According to HSE06, Cs3Mn2I8 in R-3m has a calculated gap of one spin of 4.51 eV.
According to r2SCAN, Y4Sn2N in I4/mmm has a net spin moment (with spin-orbit coupling) of 0.79 μB per formula unit.
According to r2SCAN, TiCu6Zn6 in Immm has a net magnetic moment of 0.0 μB/atom.
At the r2SCAN level, VIr3Ga2 in P4/mmm shows a bulk modulus of 254 GPa.